HSE06 predicts that Mg2CdS3 (Fdd2) has a unit-cell volume (96 atoms) of 2260 Å³. GGA-PBEsol predicts that AgAuTa2S6 (C2/m) has a volume of the unit cell of 358.7 Å³ and a number of atoms in the cell of 20.